Simulation summary

## PbAl2O4 [Ama2], (010) surface, ending in half a plane of O over Pb, from the bulk band edges
HSE06 results
valence band maximum below the vacuum level: 7.33 eV

## Eu₂W₃O₁₂ (europium(III) tungstate) [C2/c, No. 15], (010) surface plane, outermost layer 4 O, subsurface 2 O, from the bulk band edges
r2SCAN results
valence band maximum below the vacuum level: 7.94 eV

## Hg₃ZrSe₂Br₆ [P2₁/c, No. 14], (001) surface plane, 20.3 Å thin film
HSEsol results
valence band maximum below the vacuum level: 6.69 eV

## CaGe₂O₅ [P1̄, No. 2], (110) surface plane, outermost layer 2 O, subsurface O, from the bulk band edges
r2SCAN results
valence band maximum below the vacuum level: 7.21 eV

## LaIrO₃ [Pnma, No. 62], (010) surface plane, outermost layer half a layer of Ir, subsurface O, from the bulk band edges
r2SCAN results
valence band maximum below the vacuum level: 5.37 eV

## LaAuO [P4/nmm, No. 129], (101) surface plane, 14.1 Å thin film
r2SCAN results
valence band maximum below the vacuum level: 4.27 eV

## Sc₂Zr₂O₇ [C2/m, No. 12], (010) surface plane, 4.4 Å thin film
optB88-vdW results
valence band maximum below the vacuum level: 6.07 eV

## Mg3ZnO4 [Cm], (11-1) surface, ending in Mg2O2 over MgZnO2, from the bulk band edges
HSE06 results
valence band maximum below the vacuum level: 6.30 eV

## two-layer pseudowollastonite (calcium metasilicate), (101̄) surface plane, outermost layer O, subsurface Ca, from the bulk band edges
r2SCAN results
valence band maximum below the vacuum level: 7.74 eV

## Ga₃PAs₂ [Cmc2₁, No. 36], (010) surface plane, 10.2 Å thin film
HSE12 results
valence band maximum below the vacuum level: 5.47 eV

## Mg₂Sn₂AsP₃ [C2, No. 5], (111̄) surface plane, outermost layer MgSnP₂, subsurface MgSnAsP, from the bulk band edges
r²SCAN+rVV10 results
valence band maximum below the vacuum level: 5.62 eV

## LaTaO4 [Cmc21], (110) surface, ending in O over La, from the bulk band edges
r2SCAN results
valence band maximum below the vacuum level: 6.01 eV

## Rb2Cu2TiS4 [P42/mcm], (101) surface, ending in S over S, from the bulk band edges
r2SCAN results
valence band maximum below the vacuum level: 4.66 eV

## HfSiO₄ (hafnium silicate) [I4₁/amd, No. 141], (100) surface plane
r2SCAN results
valence band maximum below the vacuum level: 7.79 eV

## LiTbSe2 [R-3m], (10-17) surface, ending in half a plane of Li over Se, from the bulk band edges
r2SCAN results
remark: 4f levels left out
valence band maximum below the vacuum level: 5.22 eV

## baddeleyite (zirconium dioxide), (111̄) surface plane
r2SCAN results
valence band maximum below the vacuum level: 6.83 eV

## TaSe₂H [R3m, No. 160], sheet, 1 layer thick
HSE06+D3 results
valence band maximum below the vacuum level: 6.64 eV

## CuAlTeSe [Cc], (010) surface, ending in AlTeSe over Cu, from the bulk band edges
HSE06 results
valence band maximum below the vacuum level: 5.64 eV

## Sm₂(CN₂)₃ [C2/m, No. 12], (100) surface plane, outermost layer N, subsurface C, from the bulk band edges
r2SCAN results
remark: 4f levels left out
valence band maximum below the vacuum level: 5.75 eV

## Fe₂GeO₅ [P1̄, No. 2], (010) surface plane, outermost layer Fe₂O₄, subsurface FeGe₂O₄, from the bulk band edges
HSE06 results
valence band maximum below the vacuum level: 7.16 eV

## BaNi₂(PO₄)₂ [R3̄, No. 148], (011̄5) surface plane, outermost layer O, subsurface O, from the bulk band edges
r²SCAN+U results
valence band maximum below the vacuum level: 7.76 eV

## alpha-Y2Si2O7 [P-1], (001) surface, ending in O over O, O and Si, from the bulk band edges
r2SCAN results
valence band maximum below the vacuum level: 7.25 eV

## Ag₂GaAlTe₄ [I4̄, No. 82], (101) surface plane, outermost layer Te, subsurface Al, from the bulk band edges
HSE06 results
valence band maximum below the vacuum level: 5.58 eV

## BaCa2MgSi2O8 [P-3], (01-11) surface, ending in half a plane of BaCa2 over O, from the bulk band edges
r2SCAN results
valence band maximum below the vacuum level: 4.43 eV